Computed values

compound	symmetry	functional	⟨q_Bader⟩(Sr) [e]	⟨q_Bader⟩(Zn) [e]	⟨q_Bader⟩(Sn) [e]
SrZnSn2	P21/m	r2SCAN meta-GGA	1.39	-0.19	-0.60